Computed values

Q: What does r2SCAN give for MnAu5 (Cmmm, #65)?
A: The cell volume (12 atoms) is 206.5 Å³.

Q: What does EAM (force field) give for Co3Pd3Ni (R3m, #160)?
A: The conventional cell volume (hexagonal axes) is 271.6 Å³ and the number of atoms in the cell is 21.

Q: What does r2SCAN give for HfTiN2 (P63/mmc, #194)?
A: The cell volume V is 85.52 Å³ and the number of formula units Z is 2.

Q: What does r2SCAN give for Ti2MoCo (Fm-3m, #225)?
A: The unit cell volume (16 atoms) is 226.7 Å³ and the volume per atom is 14.17 Å³.